CuAu5 (P-62m) by r2SCAN meta-GGA -> reflectivity (450 nm) 53 %, reflectivity (550 nm) 62 %, reflectivity (633 nm) 66 %, reflectivity (650 nm) 69 %
Y6Sn2BiTe3 (C2/m) by r2SCAN+rVV10 -> reflectivity (450 nm) 36 %, reflectivity (550 nm) 37 %, reflectivity (633 nm) 38 %, reflectivity (650 nm) 39 %
Mg4NiSb (Immm) by r2SCAN meta-GGA -> reflectivity (450 nm) 59 %, reflectivity (550 nm) 60 %, reflectivity (633 nm) 61 %, reflectivity (650 nm) 61 %
YMg4Au2 (P42/mnm) by r2SCAN meta-GGA -> reflectivity (450 nm) 61 %, reflectivity (550 nm) 72 %, reflectivity (633 nm) 76 %, reflectivity (650 nm) 76 %
Sr2AgZn4Ga3 (P-4m2) by r2SCAN meta-GGA -> reflectivity (450 nm) 56 %, reflectivity (550 nm) 65 %, reflectivity (633 nm) 61 %, reflectivity (650 nm) 60 %
Au3Ge2Sb2 (C2/m) by r2SCAN meta-GGA -> reflectivity (450 nm) 65 %, reflectivity (550 nm) 69 %, reflectivity (633 nm) 69 %, reflectivity (650 nm) 69 %
Y2CoGaC (P4/mmm) by r2SCAN meta-GGA -> reflectivity (450 nm) 52 %, reflectivity (550 nm) 53 %, reflectivity (633 nm) 52 %, reflectivity (650 nm) 52 %
BaSr2Ag2 (P4/mbm) by r2SCAN meta-GGA -> reflectivity (450 nm) 58 %, reflectivity (550 nm) 63 %, reflectivity (633 nm) 60 %, reflectivity (650 nm) 59 %
Ba2ScIrO6 (Fm-3m) by r2SCAN meta-GGA -> reflectivity (450 nm) 18 %, reflectivity (550 nm) 22 %, reflectivity (633 nm) 19 %, reflectivity (650 nm) 19 %
ScCu6Ga4 (P-6m2) by r2SCAN meta-GGA -> reflectivity (450 nm) 56 %, reflectivity (550 nm) 61 %, reflectivity (633 nm) 62 %, reflectivity (650 nm) 62 %
TaPt9In2 (P4/mmm) by r2SCAN meta-GGA -> reflectivity (450 nm) 61 %, reflectivity (550 nm) 65 %, reflectivity (633 nm) 61 %, reflectivity (650 nm) 60 %
DyRu2Ge2 (I4/mmm) by r2SCAN meta-GGA -> reflectivity (450 nm) 41 %, reflectivity (550 nm) 44 %, reflectivity (633 nm) 47 %, reflectivity (650 nm) 47 %
Ca2Ru5Ga9 (I4/mmm) by r2SCAN meta-GGA -> reflectivity (450 nm) 45 %, reflectivity (550 nm) 53 %, reflectivity (633 nm) 51 %, reflectivity (650 nm) 51 %
Pd3Cu4Ag (I4/mmm) by r2SCAN meta-GGA -> reflectivity (450 nm) 55 %, reflectivity (550 nm) 61 %, reflectivity (633 nm) 65 %, reflectivity (650 nm) 65 %
Hf2V3Pt (R-3m) by r2SCAN meta-GGA -> reflectivity (450 nm) 54 %, reflectivity (550 nm) 63 %, reflectivity (633 nm) 65 %, reflectivity (650 nm) 65 %
YFeRh4Ga2 (P4/mmm) by r2SCAN meta-GGA -> reflectivity (450 nm) 54 %, reflectivity (550 nm) 53 %, reflectivity (633 nm) 53 %, reflectivity (650 nm) 53 %
MnFeSb (F-43m) by r2SCAN meta-GGA -> reflectivity (450 nm) 42 %, reflectivity (550 nm) 41 %, reflectivity (633 nm) 41 %, reflectivity (650 nm) 41 %
CoNi2Pt (I-4m2) by r2SCAN meta-GGA -> reflectivity (450 nm) 67 %, reflectivity (550 nm) 68 %, reflectivity (633 nm) 67 %, reflectivity (650 nm) 67 %
Y2MgIr3Ge4 (P-4m2) by r2SCAN meta-GGA -> reflectivity (450 nm) 39 %, reflectivity (550 nm) 43 %, reflectivity (633 nm) 53 %, reflectivity (650 nm) 54 %
Y2AgZn3Al4 (P-4m2) by r2SCAN meta-GGA -> reflectivity (450 nm) 55 %, reflectivity (550 nm) 55 %, reflectivity (633 nm) 54 %, reflectivity (650 nm) 54 %
Nb3Rh4Zn (Pmma) by r2SCAN meta-GGA -> reflectivity (450 nm) 57 %, reflectivity (550 nm) 60 %, reflectivity (633 nm) 61 %, reflectivity (650 nm) 61 %
Y8CAs3Te4 (R-3m) by r2SCAN+rVV10 -> reflectivity (450 nm) 31 %, reflectivity (550 nm) 31 %, reflectivity (633 nm) 30 %, reflectivity (650 nm) 29 %
Ba2CaPt7Al2 (R-3m) by r2SCAN meta-GGA -> reflectivity (450 nm) 52 %, reflectivity (550 nm) 56 %, reflectivity (633 nm) 56 %, reflectivity (650 nm) 56 %
Hf3Ru2Zn (P4/mmm) by r2SCAN meta-GGA -> reflectivity (450 nm) 49 %, reflectivity (550 nm) 53 %, reflectivity (633 nm) 57 %, reflectivity (650 nm) 58 %